First-principles data

| Crystal | Symmetry | Theory | Cell volume V (2 atoms) [Å³] |
|---|---|---|---|
| Hf | Im-3m | HISS | 46.54 |